Calculated properties

Calculations on Na2MnRuO4 [C2/m, No. 12] with r2SCAN+U yield a unit cell volume of 177.1 Å³, a number of formula units Z of 2 and a volume per atom of 11.07 Å³.